Computed values

Tl3Ac2PuSe6 (C2/m) | DFT-HSE06 | calculated least direct gap: 2.38 eV
HgV4Cl8 (C2/m) | DFT-HSE06 | calculated least direct gap: 3.26 eV | calculated band gap with spin-orbit coupling: 3.22 eV
Rb2Al2As2O7 (P-3m1) | DFT-HSE06 | calculated least direct gap: 5.70 eV | calculated band gap with spin-orbit coupling: 5.66 eV
Fr2PoSe2 (Cmc21) | r²SCAN+rVV10 | calculated least direct gap: 1.22 eV | calculated band gap with spin-orbit coupling: 0.72 eV | calculated least direct gap with spin-orbit coupling: 0.89 eV